DFT results

We ran r2SCAN+rVV10 on Th2Te3 [Pnma] and found that its conventional cell volume is 635.6 Å³ and its number of formula units Z is 4.
When SrCu2O3 [Cmmm] is calculated with DFT (PBEsol), the conventional cell volume (Z = 2) is 157.3 Å³.
When InGa3As4 [Pmm2] is calculated with DFT (PBEsol), the unit-cell volume (8 atoms) is 191.5 Å³.
We ran HSE06 hybrid DFT on Zr4CN3 [Amm2] and found that its cell volume V is 199.3 Å³ and its number of atoms in the cell is 16.
We ran DFT (PBE) on HgZnSe2 [R3m] and found that its cell volume V (hexagonal axes) is 330.1 Å³, its number of atoms in the cell is 12 and its volume per atom is 27.51 Å³.
We ran SevenNet-0 (machine-learned potential) on CsRbLiInCl6 [R3m] and found that its cell volume (hexagonal axes, 60 atoms) is 1734 Å³.
We ran MACE-MPA-0 (machine-learned potential) on TiNbCo2Si2 [Cm] and found that its volume of the unit cell (Z = 2) is 176.9 Å³.
When AgHf2S4 [Fd-3m] is calculated with r2SCAN meta-GGA, the unit-cell volume is 1204 Å³ and the number of atoms in the cell is 56.
We ran r2SCAN+rVV10 on K2LiTmCl6 [P21/c] and found that its unit cell volume (20 atoms) is 504.8 Å³.
When Ag2(HF2)F5 [C2] is calculated with r2SCAN meta-GGA, the unit-cell volume (Z = 2) is 270.0 Å³.
When Zr4GaSi [I422] is calculated with MACE-MPA-0 (machine-learned potential), the unit-cell volume (Z = 2) is 237.4 Å³ and the volume per atom is 19.79 Å³.
When Mg2CdZnO4 [Amm2] is calculated with DFT (PBE), the unit cell volume is 222.8 Å³ and the number of formula units Z is 2.
We ran DFT (PBEsol) on Co4Mo3 [I4/mmm] and found that its cell volume is 172.8 Å³, its number of formula units Z is 2 and its volume per atom is 12.34 Å³.
When CdHg3Te4 [P-43m] is calculated with PBE+D3, the unit cell volume is 279.1 Å³, the number of atoms in the cell is 8 and the volume per atom is 34.88 Å³.
When Ca4La2As3O2 [I4/mmm] is calculated with r2SCAN meta-GGA, the conventional cell volume (22 atoms) is 508.5 Å³ and the volume per atom is 23.11 Å³.
We ran DFT (PBE) on In2PAs [P3m1] and found that its unit cell volume is 113.0 Å³ and its number of formula units Z is 1.
When Pd4Ag5 [I4/mmm] is calculated with r2SCAN+D3(BJ), the unit cell volume (Z = 2) is 284.1 Å³.
We ran r2SCAN meta-GGA on ScAlCO [P63mc] and found that its conventional cell volume (Z = 2) is 92.80 Å³ and its volume per atom is 11.60 Å³.
We ran r2SCAN meta-GGA on Cr4Mn3Ru [Pmmm] and found that its unit cell volume is 90.84 Å³ and its number of atoms in the cell is 8.
When FeVTe2 [Pmna] is calculated with r2SCAN+rVV10, the cell volume V is 379.5 Å³, the number of atoms in the cell is 16 and the volume per atom is 23.72 Å³.
We ran PET-OMAD-S (machine-learned potential) on WSb2 [Pa-3] and found that its unit cell volume (12 atoms) is 292.8 Å³ and its volume per atom is 24.40 Å³.
When ε-indium monoselenide [P-6m2] is calculated with rev-vdW-DF2, the unit cell volume is 239.0 Å³ and the number of formula units Z is 4.
When AuIn2 [I4/mcm] is calculated with GAM, the cell volume V is 288.3 Å³, the number of formula units Z is 4 and the volume per atom is 24.02 Å³.
When silicon carbide [Pmn21] is calculated with r2SCAN meta-GGA, the unit cell volume is 143.4 Å³, the number of formula units Z is 6 and the volume per atom is 11.95 Å³.
When La3Pb7 [Cmmm] is calculated with r2SCAN meta-GGA, the unit-cell volume (Z = 2) is 623.6 Å³.
We ran DFT (PBEsol) on CaAu2Cd [Fm-3m] and found that its unit cell volume is 325.3 Å³, its number of formula units Z is 4 and its volume per atom is 20.33 Å³.
When MgSnAs2 [R3m] is calculated with PET-OMAD-S (machine-learned potential), the cell volume V (hexagonal axes, Z = 3) is 331.0 Å³.
When Al2H3F3 [P1] is calculated with r2SCAN meta-GGA, the conventional cell volume is 78.88 Å³ and the number of atoms in the cell is 8.
We ran HSE06 hybrid DFT on Cu3AgP8 [P-1] and found that its unit cell volume is 404.9 Å³, its number of formula units Z is 2 and its volume per atom is 16.87 Å³.
We ran HSE06+D3(BJ) on carbon tetrafluoride [C2/c] and found that its conventional cell volume is 293.4 Å³ and its number of formula units Z is 4.
We ran MACE-MPA-0 (machine-learned potential) on calcium disulfide [Immm] and found that its unit cell volume (Z = 2) is 142.4 Å³.
We ran HISS on PdAuAgIn2 [P3m1] and found that its unit cell volume is 99.98 Å³, its number of formula units Z is 1 and its volume per atom is 20.00 Å³.